Simulation summary

hybrid DFT (HSE06) gives In(Zn) in ZnPdF6 (space group R-3) (remark: further charges may be stable) a donor level (+/0) above Ev of 2.85 eV and a donor level (+/0) below Ec of 1.02 eV.
hybrid DFT (HSE06) gives F(O) in MgCdO2 (space group Cm) (site 2a at 0.31 0 0.46) a donor level (+/0) above Ev of 2.36 eV and a donor level (+/0) below Ec of 0.06 eV.